With r2SCAN, we obtain for ZnPd2SiO5 (space group P2/c) a density of 5.58 g/cm³, an energy above competing phases of 74 meV/atom, a cohesive energy of 4.74 eV/atom and a states at Fermi level of 0.02 per eV per atom. With r2SCAN, we obtain for Fe4Mn4Ti3Zr (space group P-4m2) a density of 6.79 g/cm³, an energy above competing phases of 48 meV/atom, a cohesive energy of 4.41 eV/atom and a states at Fermi level of 0.65 per eV per atom. Calculations on Al5GaPN2Sb3 (space group Cm) with r2SCAN yield a density of 4.315 g/cm³, a mean distance to the nearest neighbour of 2.210 Å, a lattice constant a of 12.51 Å, a lattice constant b of 3.871 Å, a lattice constant c of 10.93 Å and a β of the conventional cell of 113.9 °. Calculations on amorphous Ge20As13Te67 with r2SCAN+rVV10 (remark: a learned potential made the glass) yield a density of 5.369 g/cm³, a Young's modulus of 20.306 GPa, a mean coordination of 2.597, a mean bond length of 2.661 Å and a formation energy of 0.075 eV/atom. Calculations on AsSb3Te2 (space group P-3m1) with r2SCAN+D4 yield a density of 6.36 g/cm³, an energy above competing phases of 29 meV/atom and a states at Fermi level of 0.04 per eV per atom. Calculations on AlCoFe4 (space group P4/mmm) with r2SCAN yield a density of 7.21 g/cm³, an energy above competing phases of 74 meV/atom, a cohesive energy of 4.63 eV/atom and a states at Fermi level of 0.59 per eV per atom. With r2SCAN+rVV10, we obtain for non-crystalline Zr-doped SiO2 (19 cation % Zr) (remark: a learned potential made the glass) a density of 2.75 g/cm³. Calculations on ScInS2 (space group P63/mmc) with HSE06 yield a density of 4.112 g/cm³, a mean distance to the nearest neighbour of 2.732 Å, a lattice constant a of 3.739 Å, a lattice constant c of 14.94 Å and a shortest distance from In to another atom of 3.155 Å. Calculations on a-Fe-B-Si (21 at.% B and 8 at.% Si, balance Fe) with r2SCAN (remark: a learned potential made the glass) yield a density of 7.01 g/cm³. With r2SCAN, we obtain for As2Pt2Sr (space group I4/mmm) a density of 10.13 g/cm³, an energy above competing phases of 178 meV/atom, a cohesive energy of 4.52 eV/atom and a states at Fermi level of 0.39 per eV per atom. Calculations on amorphous La61Ti39 oxide with r2SCAN+rVV10 (remark: a learned potential made the glass) yield a density of 5.55 g/cm³. With r2SCAN, we obtain for CdHg2Mg2Te5 (space group R3m) a density of 5.733 g/cm³, a mean distance to the nearest neighbour of 2.818 Å, a lattice constant a of 4.624 Å, a lattice constant c of 56.32 Å and a mean distance from the Hg site to its 4 nearest neighbours of 2.842 Å. Calculations on MgO12Re2Sr4 (space group R-3m) with r2SCAN yield a density of 6.58 g/cm³. With r2SCAN+rVV10, we obtain for non-crystalline silicon lanthanum aluminum oxide (Si0.6La0.24Al0.16O1.8) (remark: a learned potential made the glass) a density of 3.49 g/cm³. Calculations on CuGe4Zr2 (space group Cmcm) with r2SCAN yield a density of 7.39 g/cm³, an energy above competing phases of -5 meV/atom, a cohesive energy of 4.96 eV/atom and a states at Fermi level of 0.27 per eV per atom. With PBEsol, we obtain for CoEu2Ru3Si4 (space group C222) a density of 7.897 g/cm³, a mean distance to the nearest neighbour of 2.487 Å, a lattice constant a of 5.778 Å, a lattice constant b of 9.802 Å, a lattice constant c of 5.780 Å and a mean distance from Ru to its 4 nearest neighbours of 2.351 Å. Calculations on Sc5Mo2 (space group C2/m) with r2SCAN yield a density of 4.62 g/cm³, an energy above competing phases of 210 meV/atom, a cohesive energy of 4.27 eV/atom and a states at Fermi level of 1.16 per eV per atom. With r2SCAN, we obtain for AgPt4Sb3Sr2 (space group P-4m2) a density of 10.4 g/cm³. With r2SCAN, we obtain for 1:2 ordered perovskite barium cobalt niobate a density of 6.48 g/cm³, an energy above competing phases of -20 meV/atom and a cohesive energy of 6.24 eV/atom. With r2SCAN, we obtain for Al16Hf15TbTi16 (space group P-3m1) a density of 7.63 g/cm³, an energy above competing phases of 36 meV/atom and a states at Fermi level of 0.83 per eV per atom. With r2SCAN, we obtain for Co3Cu2Ni2Ru (space group P-1) a density of 9.405 g/cm³, a mean distance to the nearest neighbour of 2.512 Å, a lattice constant a of 5.025 Å, a lattice constant b of 5.061 Å, a lattice constant c of 5.066 Å and a mean distance from Ni to its 12 nearest neighbours of 2.536 Å. Calculations on AlNb6Sn (space group Pm-3) with r2SCAN yield a density of 8.09 g/cm³ and a hydrostatic bulk modulus of 166 GPa. With r2SCAN+rVV10, we obtain for Zr2Hg3In3 (space group P4mm) a density of 11.01 g/cm³, an energy above competing phases of 13 meV/atom, a cohesive energy of 3.07 eV/atom and a states at Fermi level of 0.28 per eV per atom. Calculations on non-crystalline SiAlScYON (13.4 at.% Si, 8.8 at.% Al, 8.8 at.% Sc, 7.3 at.% Y, 57.5 at.% O and 4.3 at.% N) with a learned potential yield a density of 3.437 g/cm³, a number density of 78.607 atoms/nm³ and a mean coordination of the cations of 5.007.